First-principles data

| Compound | Space group | Theory | Average volume per atom [Å³ per atom] |
|---|---|---|---|
| Gd5O4(TeO3)2Cl3 | C2/m | r2SCAN | 17 |